Simulation summary

Q: What does r2SCAN + spin-orbit coupling give for hole transport in InSb2Se (C2/m) (remark: The undoped crystal's own electrons and holes change the coefficient by 10 μV/K or more up to 10¹⁹ per cm³ at 300 K, up to 10²⁰ at 600 K and up to 10²⁰ at 900 K, and the second set's often at heavier doping and lower temperature too. Those values hang on the overlap, and on giving electrons and holes the same relaxation time. r2SCAN can close a real gap. HSE06 gives these bands a gap of 0.17 eV)?
A: The maximum PF/τ at 300 K is 5.7 ×10¹⁰ W/(m K² s), the maximum PF/τ at 600 K is 15 ×10¹⁰ W/(m K² s) and the maximum PF/τ at 900 K is 22 ×10¹⁰ W/(m K² s).

Task: estimate the r2SCAN + spin-orbit coupling result for electrons in the conduction band of CuTaS3 (Pnma) (remark: The undoped crystal's own electrons and holes change the coefficient by 10 μV/K or more up to 10¹⁹ per cm³ at 600 K and up to 10²⁰ at 900 K, and the second set's often at heavier doping and lower temperature too. Those values hang on the gap, and on giving electrons and holes the same relaxation time. r2SCAN usually makes a gap too narrow).
Answer: maximum PF/τ at 300 K 11 ×10¹⁰ W/(m K² s), maximum PF/τ at 600 K 22 ×10¹⁰ W/(m K² s) and maximum PF/τ at 900 K 34 ×10¹⁰ W/(m K² s)

Task: estimate the HSE06 + spin-orbit coupling result for hole transport in In2GeSe4 (C2/m).
Answer: maximum PF/τ at 300 K 12 ×10¹⁰ W/(m K² s), maximum PF/τ at 600 K 37 ×10¹⁰ W/(m K² s) and maximum PF/τ at 900 K 63 ×10¹⁰ W/(m K² s)

Task: estimate the r2SCAN + spin-orbit coupling result for electrons in the conduction band of K2AgBi (Cmcm) (remark: The undoped crystal's own electrons and holes change the coefficient by 10 μV/K or more up to 10¹⁸ per cm³ at 900 K, and the second set's often at heavier doping and lower temperature too. Those values hang on the gap, and on giving electrons and holes the same relaxation time. r2SCAN usually makes a gap too narrow. HSE06 gives these bands a gap of 1.12 eV).
Answer: peak τ-scaled power factor σS²/τ at 300 K under the constraint abs(S) ≥ 100 μV K⁻¹ 2.4 ×10¹⁰ W/(m K² s) and peak τ-scaled power factor σS²/τ at 600 K under the constraint abs(S) ≥ 100 μV K⁻¹ 15 ×10¹⁰ W/(m K² s)

Q: What does HSE06 + spin-orbit coupling give for hole transport in double perovskite Sr2ScNbO6 (P2_1/c)?
A: The maximum PF/τ at 300 K is 32 ×10¹⁰ W/(m K² s), the maximum PF/τ at 600 K is 50 ×10¹⁰ W/(m K² s) and the maximum PF/τ at 900 K is 57 ×10¹⁰ W/(m K² s).

Q: What does r2SCAN + spin-orbit coupling give for holes in Nb2FePdSn2 (I-42d) (remark: The undoped crystal's own electrons and holes change the coefficient by 10 μV/K or more up to 10¹⁹ per cm³ at 600 K and up to 10²⁰ at 900 K, and the second set's often at heavier doping and lower temperature too. Those values, of which some even have their sign reversed, hang on the gap, and on giving electrons and holes the same relaxation time. HSE06 gives these bands a gap of 0.81 eV)?
A: The maximum PF/τ at 300 K is 19 ×10¹⁰ W/(m K² s), the maximum PF/τ at 600 K is 45 ×10¹⁰ W/(m K² s) and the maximum PF/τ at 900 K is 66 ×10¹⁰ W/(m K² s).

Q: What does HSE06 + spin-orbit coupling give for electrons in the conduction band of LaAsO3 (P2_1/m)?
A: The maximum PF/τ at 300 K is 7.7 ×10¹⁰ W/(m K² s), the maximum PF/τ at 600 K is 21 ×10¹⁰ W/(m K² s) and the maximum PF/τ at 900 K is 32 ×10¹⁰ W/(m K² s).

Q: What does HSE06 + spin-orbit coupling give for electrons in the conduction band of SrY2O4 (Fd-3m)?
A: The peak τ-scaled power factor σS²/τ at 600 K under the constraint abs(S) ≥ 100 μV K⁻¹ is 7.5 ×10¹⁰ W/(m K² s) and the peak τ-scaled power factor σS²/τ at 900 K under the constraint abs(S) ≥ 100 μV K⁻¹ is 18 ×10¹⁰ W/(m K² s).